We ran DFT-r2SCAN on Sc3OsAl3Si2 (P-62m) and found that its formation energy is -0.8 eV per atom.